DFT results

When unstrained MoSe2 (2H, P63/mmc) is measured, the density is 6.9 g/cm³. When unstrained MoSe2 (3R, R3m) is measured, a = 3.292, c = 19.392 Å. When 3R-molybdenum(IV) selenide (uniaxially strained by +0.75% along [11-20]) is calculated with r2SCAN+D3(BJ), the unit cell dimension c is 19.42 Å, the crystal density is 6.845 g/cm3, the nearest-neighbor distance averaged over all atoms is 2.524 Å, the shortest center-to-vertex distance in the Mo coordination polyhedron is 2.524 Å, the maximum first-shell bond length around molybdenum is 2.531 Å and the average strain perpendicular to the loading direction is -0.177 %.
We ran rev-vdW-DF2 on Au2WS4 in I-42m (remark: doubtful) and found that its unit cell dimension c is 9.915 Å.